{"formula": "orthorhombic Fe4O5", "sg": "Cmcm, #63", "xc": "GGA-PBEsol", "remark": "not the ground state", "net magnetic moment [μB/formula unit]": 17.11}